Computed values

## Ag₃AsS₄ [#31], N-for-S substitution (NS), Wyckoff site 2a, x = 0, y = 0.1, z = 0.61
r2SCAN with HSE06 band edges results
unpaired electrons (charge 0): 1
unpaired electrons (charge -1): 0.00

## Bi₁₀Mo₃O₂₄ [#5], O vacancy (VO), direct coordinates 0.11 0.76 0.42, Wyckoff symbol 4c
r2SCAN with HSE06 band edges results
remark: further charges may be stable
unpaired electrons (charge +2): 0.00
unpaired electrons (charge +1): 1
unpaired electrons (charge 0): 0.00
unpaired electrons (charge -1): 1

## ZnRhF5 [C2/c], Zn vacancy
r2SCAN with HSE06 band edges results
remark: further charges may be stable
unpaired electrons (charge 0): 2
unpaired electrons (charge -1): 1
unpaired electrons (charge -2): 0.00

## Sr₅CaAl₂O₈F₂ [#42], Cr-for-Al substitution (CrAl)
r2SCAN with HSE06 band edges results
unpaired electrons (charge +3): 0.00
unpaired electrons (charge +2): 1
unpaired electrons (charge +1): 2
unpaired electrons (charge 0): 3
unpaired electrons (charge -1): 4
unpaired electrons (charge -2): 5

## MgTi₂O₂(PO₄)₂ [#14], Ti vacancy (VTi)
r2SCAN with HSE06 band edges results
unpaired electrons (charge +3): 1
unpaired electrons (charge +2): 0.00
unpaired electrons (charge +1): 1
unpaired electrons (charge 0): 0.00
unpaired electrons (charge -1): 1
unpaired electrons (charge -2): 0.00

## Cu₂Al₂Te₃Se [#5], Se vacancy (VSe)
r2SCAN+rVV10 with HSE06 band edges results
unpaired electrons (charge 0): 0.00
unpaired electrons (charge -1): 1
unpaired electrons (charge -2): 0.00

## half-Heusler YPdBi [F-43m], Bi vacancy
r2SCAN with HSE06 band edges results
unpaired electrons (charge +1): 0.00
unpaired electrons (charge 0): 1

## KCuS [#62], F-for-S substitution (FS)
r2SCAN+rVV10 with HSE06 band edges results
unpaired electrons (charge +1): 0.00
unpaired electrons (charge 0): 1
unpaired electrons (charge -1): 0.00

## Ca₂ZrO₄ [#55], Nb-for-Zr substitution (NbZr)
r2SCAN with HSE06 band edges results
unpaired electrons (charge +1): 0.00
unpaired electrons (charge 0): 1

## Ga3AlO6 [R-3], interstitial O
r2SCAN with HSE06 band edges results
unpaired electrons (charge +2): 2
unpaired electrons (charge +1): 1
unpaired electrons (charge 0): 0.00
unpaired electrons (charge -2): 0.00

## β-SrCN₂, Ni-for-Sr substitution (NiSr)
r2SCAN with HSE06 band edges results
unpaired electrons (charge +1): 1
unpaired electrons (charge 0): 2
unpaired electrons (charge -1): 1
unpaired electrons (charge -2): 0.00

## T2-MgAl₂C₂, C vacancy (VC)
r2SCAN with HSE06 band edges results
unpaired electrons (charge +2): 0.00
unpaired electrons (charge +1): 1
unpaired electrons (charge 0): 2
unpaired electrons (charge -1): 1
unpaired electrons (charge -2): 0.00

## Ag₆W₃O₈(TeO₃)₄ [#15], W self-interstitial (Wᵢ)
r2SCAN with HSE06 band edges results
unpaired electrons (charge +6): 0.00
unpaired electrons (charge +2): 0.00
unpaired electrons (charge +1): 1
unpaired electrons (charge 0): 0.00

## GeSiSe₃ [#12], Se antisite on the Si site (SeSi)
r2SCAN+rVV10 with HSE06 band edges results
remark: further charges may be stable
unpaired electrons (charge 0): 0.00
unpaired electrons (charge -1): 1
unpaired electrons (charge -2): 0.00

## MoO₃ [#176], Mo self-interstitial (Moᵢ)
r2SCAN with HSE06 band edges results
remark: further charges may be stable
unpaired electrons (charge +6): 0.00
unpaired electrons (charge +5): 1
unpaired electrons (charge +3): 3
unpaired electrons (charge -1): 1

## K2NiF4-type Ca₂SiO₄ [#139], La-for-Ca substitution (LaCa)
r2SCAN with HSE06 band edges results
remark: further charges may be stable
unpaired electrons (charge +1): 0.00
unpaired electrons (charge 0): 1

## HTeO3 [Pna21], H vacancy, site 4a at 0.25 0.39 0.2
r2SCAN+rVV10 with HSE06 band edges results
remark: From another starting structure this defect rearranged the whole cell, so a lower form exists, its energies are upper limits, and its levels may be wrong
unpaired electrons (charge +1): 0.00
unpaired electrons (charge 0): 1
unpaired electrons (charge -1): 0.00

## pyrite-type MgSe₂, Se vacancy (VSe)
r2SCAN with HSE06 band edges results
unpaired electrons (charge 0): 0.00
unpaired electrons (charge -1): 1
unpaired electrons (charge -2): 0.00

## Ca₂PdO₄ [#55], Li-for-Ca substitution (LiCa)
r2SCAN with HSE06 band edges results
remark: further charges may be stable
unpaired electrons (charge 0): 1
unpaired electrons (charge -1): 0.00

## Ir₂S₃ [#60], Ir self-interstitial (Irᵢ)
r2SCAN with HSE06 band edges results
unpaired electrons (charge +3): 0.00
unpaired electrons (charge +2): 1
unpaired electrons (charge +1): 0.00
unpaired electrons (charge 0): 1
unpaired electrons (charge -1): 0.00

## AgTaO₃ [#167], Ta self-interstitial (Taᵢ)
r2SCAN with HSE06 band edges results
unpaired electrons (charge +5): 0.00
unpaired electrons (charge +4): 1
unpaired electrons (charge +1): 0.00

## sulvanite (Cu₃VS₄), Mg-for-Cu substitution (Mg(Cu))
r2SCAN with HSE06 band edges results
unpaired electrons (charge +1): 0.00
unpaired electrons (charge 0): 1
unpaired electrons (charge -1): 2

## BaZn₃Sn₄O₁₂ [#204], Cr-for-Sn substitution (CrSn)
r2SCAN with HSE06 band edges results
unpaired electrons (charge +2): 0.00
unpaired electrons (charge +1): 1
unpaired electrons (charge 0): 2
unpaired electrons (charge -1): 3

## Bi2Ti2O7 [C2/m], Cl on O's site, site 8j at 0.23 0.33 0.74
r2SCAN with HSE06 band edges results
remark: further charges may be stable
unpaired electrons (charge +1): 0.00
unpaired electrons (charge 0): 1